With r²SCAN, we obtain for NbTaGe (space group Pnma) a unscreened plasma energy of free electrons of 3.23 eV, a least unscreened plasma energy over polarisations of 2.70 eV, a lowest plasmon of 20.18 eV, a sunlight absorbed by an opaque piece of 43 %, a daylight through a 10 nm film of 20 % and a width of hyperbolic range of 0.00 eV. With r²SCAN, we obtain for NiZr<sub>3</sub>Si<sub>2</sub> (space group Pnma) a unscreened plasma energy of free electrons of 2.29 eV, a least unscreened plasma energy over polarisations of 1.79 eV, a lowest plasmon of 17.06 eV, a sunlight absorbed by an opaque piece of 46 %, a daylight through a 10 nm film of 27 % and a width of hyperbolic range of 0.00 eV.